DFT results

At the PBE level, cubic InI (space group Fm-3m) shows a unit cell volume of 346.0 Å³ and a number of formula units Z of 4. At the HSE06 level, orthorhombic V2HgO6 (space group Amm2) shows a unit cell volume of 318.6 Å³ and a number of atoms in the cell of 18. At the r2SCAN+rVV10 level, trigonal Sn2GeS2Se4 (space group P3m1) shows a unit cell volume (9 atoms) of 216.9 Å³. According to r2SCAN+rVV10, orthorhombic Sr3SiI2 (space group Immm) has a volume of the unit cell of 447.4 Å³, a number of atoms in the cell of 12 and a volume per atom of 37.28 Å³. According to PBE, SrSi2 (space group P-3m1) has a unit cell volume of 70.80 Å³ and a number of atoms in the cell of 3. According to r2SCAN, orthorhombic Ti2HfBa3O9 (space group Amm2) has a unit-cell volume of 407.4 Å³ and a number of formula units Z of 2. At the HSE06+D3 level, Ga3AlTeSe3 (space group P3m1) shows a unit cell volume (16 atoms) of 425.3 Å³ and a volume per atom of 26.58 Å³. At the r2SCAN level, ZrTaIr2SnSb (space group P-4m2) shows a conventional cell volume of 122.8 Å³ and a number of atoms in the cell of 6.